Computed values

LiCa4B3N6 in Im-3m; DFT (r2SCAN); isochoric specific heat at 298 K 0.880 J/(g K)
Y<sub>5</sub>Bi<sub>3</sub> in #62; r2SCAN+rVV10; log moment slope with log volume 1.28; hydrostatic bulk modulus 62.5 GPa